crystal & symmetry & case & functional & frequency below which heat is carried in 100 nm grains (50%) [cm-1] & frequency below which heat is carried in 100 nm grains (90%) [cm-1] \\
\hline
CrO & Cccm & at 300 K & r²SCAN+U & 128 & 260 \\